GaZn₃InSe₆ (No. 160) was studied in PET-OMAD-S+D3(BJ) (machine-learned potential), where its cell volume (hexagonal axes, Z = 3) equals 749.3 Å³.
Within PET-OMat-S (machine-learned potential), Zn₅Ni₄Ir (No. 123) is found to have a unit cell volume of 124.4 Å³ and a number of atoms in the cell of 10.
Mg2SiO4 (P-3m1) was studied in MACE-MPA-0 (machine-learned potential), where its volume of the conventional unit cell equals 151.5 Å³, its number of formula units Z equals 2 and its volume per atom equals 10.82 Å³.
Ga₃AlS₄Te₂ (No. 8) was studied in HSE06, where its volume of the conventional unit cell equals 521.6 Å³ and its number of formula units Z equals 2.
vacancy-ordered double perovskite ZrCs₂Br₆ was studied in rev-vdW-DF2, where its unit cell volume equals 1275 Å³ and its number of formula units Z equals 4.
Ba2MoW5Se6 (Pm) was studied in r2SCAN, where its conventional cell volume equals 320.0 Å³ and its number of formula units Z equals 1.
HgAsP (No. 156) was studied in PBEsol, where its conventional cell volume (Z = 1) equals 69.19 Å³.
Within MACE-MPA-0 (machine-learned potential), AgRh₂Sc₃ (No. 123) is found to have a volume of the conventional unit cell (6 atoms) of 108.1 Å³ and a volume per atom of 18.02 Å³.
tr6-CaGe₂ was studied in PBEsol, where its volume of the conventional unit cell (hexagonal axes, Z = 6) equals 412.3 Å³ and its volume per atom equals 22.90 Å³.
Sc3Ru2Ni (P4/mmm) was studied in HSE06, where its volume of the unit cell equals 96.39 Å³ and its number of formula units Z equals 1.
B1 DyAs was studied in r²SCAN+rVV10, where its unit cell volume (8 atoms) equals 193.3 Å³.
Ag₃PS₄ (No. 121) was studied in BEEF-vdW, where its unit cell volume equals 366.7 Å³ and its number of atoms in the cell equals 16.
CdCl2-type NiCl₂ (No. 166) was studied in PBE+U, where its unit cell volume (hexagonal axes, Z = 3) equals 220.9 Å³ and its volume per atom equals 24.54 Å³.
RuW₅Ta₆ (No. 71) was studied in MACE-MPA-0 (machine-learned potential), where its volume of the unit cell (24 atoms) equals 405.8 Å³.
Within PBEsol, Sn₂LaKO₆ (No. 123) is found to have a conventional cell volume of 134.0 Å³, a number of formula units Z of 1 and a volume per atom of 13.40 Å³.
AgHg2GaTe4 (Pmn21) was studied in HSE06+D3, where its volume of the conventional unit cell equals 500.6 Å³ and its number of atoms in the cell equals 16.